Calculations on PdAg (Fd-3m) with BEEF-vdW yield an energy relative to the CuPt type structure of 1.66 meV/atom. Calculations on holes in the valence band of BiLi6KO6 (R-3m) with r2SCAN with spin–orbit coupling yield a Seebeck coefficient at 600 K (doping 1e+18 per cm³) of 808 μV/K, a Seebeck coefficient at 600 K (doping 1e+19 per cm³) of 610 μV/K, a Seebeck coefficient at 600 K (doping 1e+20 per cm³) of 412 μV/K and a Seebeck coefficient at 600 K (doping 1e+21 per cm³) of 215 μV/K. Calculations on Ir3Pu2Ge (R-3m) with r²SCAN (remark: the magnetic order is undecided) yield a largest atomic moment of 4.74 μB, a magnetisation of 1.07 T and a size of the spin polarisation at Fermi level of 59 %. With MACE-MPA-0 (machine-learned potential), we obtain for Pt3ScGe (P4mm) an elastic constant C44 of 28.88 GPa, a Poisson's ratio (Hill average) of 0.335, a longitudinal speed of sound in a polycrystal of 3.710 km/s, a transverse speed of sound in a polycrystal of 1.849 km/s and an elastic Debye temperature of 232.7 K. With r²SCAN, we obtain for Al2AgLiS4 (I-4) a net moment of 0.00 μB per atom. With r²SCAN, we obtain for Sc5SiS4 (I4/m) a states at the Fermi level per eV per atom of its element (Sc 3d) of 0.68, a states at the Fermi level per eV per atom of its element (Si 3p) of 0.11 and a states at the Fermi level per eV per atom of its element (S 3p) of 0.057. With r2SCAN+rVV10, we obtain for InMg2AgSe4 (Cm) a density of 4.56 g/cm³, an energy above competing phases of 36 meV/atom and a cohesive energy of 3.48 eV/atom. With r2SCAN+U, we obtain for CrLa2O5 (Pnma) a shear modulus of 53.2 GPa, a Young's modulus of 138 GPa, a Poisson ratio of 0.30, a density of 5.63 g/cm³, a hydrostatic bulk modulus of 113 GPa and a universal anisotropy index of 0.28.